Simulation summary

formula  symmetry  system  functional  remark  linear specific heat coefficient γ [mJ/(mol K²)]
Nb<sub>2</sub>Te  P4/nmm, no. 129  -  PBEsol+DMFT  -  6.498
IrNiCuAl<sub>2</sub>  P3m1, no. 156  under 3 GPa  PBEsol+DMFT  -  5.875
W<sub>2</sub>CoIr<sub>3</sub>  R-3m, no. 166  -  PBEsol+DMFT  not the ground state  30.546
HfTiSi  P4/nmm, no. 129  -  PBEsol+DMFT  -  7.314
YZrTi2P2  I4mm  -  PBEsol+DMFT  -  14.142
FeCoZnSi  P4/mmm, no. 123  1/1 superlattice  PBEsol+DMFT  -  8.440
Co<sub>3</sub>Ni<sub>4</sub>  I4/mmm, no. 139  under 4 GPa  PBEsol+DMFT  -  128.87
InRuGa  Cmcm, no. 63  -  PBEsol+DMFT  -  2.721
ZrTi<sub>2</sub>TaN<sub>4</sub>  P2/m, no. 10  -  PBEsol+DMFT  -  8.568
LaRhGe  I41md  -  PBEsol+DMFT  -  3.987
MoFe<sub>2</sub>ScN  P4/mmm, no. 123  -  PBEsol+DMFT  not the ground state  49.935
V<sub>2</sub>Ru<sub>4</sub>GaSi  P4<sub>2</sub>/mmc, no. 131  -  PBEsol+DMFT  -  14.912
ZrNi2Si2  I4/mmm  -  PBEsol+DMFT  -  6.340
Co<sub>2</sub>Ag<sub>2</sub>Cu<sub>3</sub>  I4mm, no. 107  -  PBEsol+DMFT  -  53.536
Zr<sub>2</sub>Fe<sub>2</sub>Ga  C2/m, no. 12  -  PBEsol+DMFT  -  14.210
Nb<sub>6</sub>CuAsP  P-6, no. 174  biaxial ε<sub>∥</sub> = +1.2%, (0001) plane  PBEsol+DMFT  -  22.968